Calculated properties

When K3LiSb4O12 (R3, no. 146) is calculated with r2SCAN, the unit cell volume (hexagonal axes, 60 atoms) is 918.6 Å³ and the volume per atom is 15.31 Å³.
When TaMoN2 (P63/mmc, no. 194) is calculated with r2SCAN, the unit-cell volume is 83.19 Å³ and the number of formula units Z is 2.
When rhombohedral Bi2Se3 (R-3m) is calculated with PBE+D3(BJ), the volume of the unit cell (hexagonal axes) is 421.2 Å³ and the number of atoms in the cell is 15.
We ran PBE0 on BaCa7Mg4O12 (P3m1, no. 156) and found that its unit-cell volume is 308.9 Å³ and its number of formula units Z is 1.
We ran rev-vdW-DF2 on Na2BaH3Cl (I4mm, no. 107) and found that its volume of the conventional unit cell is 279.0 Å³ and its number of formula units Z is 2.
When SiBiTe3 (P-31m, no. 162) is calculated with LDA, the volume of the conventional unit cell (10 atoms) is 319.3 Å³.
We ran r2SCAN on TiRu4Si2Ge (Pmmm, no. 47) and found that its volume of the unit cell is 105.5 Å³, its number of atoms in the cell is 8 and its volume per atom is 13.19 Å³.
We ran MACE-MPA-0 (machine-learned potential) on Ba2PdCu (Amm2, no. 38) and found that its unit cell volume (Z = 2) is 262.0 Å³.
When SrZnO2 (P4/mmm, no. 123) is calculated with optB88-vdW, the volume of the conventional unit cell (Z = 1) is 56.21 Å³.
When VMoH (Cm, no. 8) is calculated with SevenNet-0 (machine-learned potential), the volume of the conventional unit cell (6 atoms) is 62.41 Å³.
We ran PBE on Ni2Pt6Al (P-31m, no. 162) and found that its unit cell volume (Z = 1) is 130.1 Å³ and its volume per atom is 14.46 Å³.
When MnFeB2 (I41md, no. 109) is calculated with MACE-MPA-0 (machine-learned potential), the volume of the conventional unit cell is 123.8 Å³ and the number of atoms in the cell is 16.
When MnPdAl2 (P4/mmm, no. 123) is calculated with BEEF-vdW, the cell volume V is 55.66 Å³ and the number of formula units Z is 1.
We ran OFR2 on MoIrPt (I4mm, no. 107) and found that its volume of the conventional unit cell (6 atoms) is 88.81 Å³.
We ran PET-OMat-S (machine-learned potential) on Cd3HgZnTe5 (Cm, no. 8) and found that its unit cell volume is 699.8 Å³ and its number of atoms in the cell is 20.
We ran MACE-MPA-0 (machine-learned potential) on Nb11Ru (Immm, no. 71) and found that its volume of the conventional unit cell is 425.8 Å³ and its number of atoms in the cell is 24.